Computed values

monoclinic ZnPd8Mn2 in C2/m was studied in DFT-r2SCAN, where its mean Bader charge (Mn) equals 0.91 e, its mean Bader charge (Pd) equals -0.30 e and its mean Bader charge (Zn) equals 0.55 e.